1. NaSiC2 (F-43m): r²SCAN cell volume V 969.0 Å³, number of atoms in the cell 64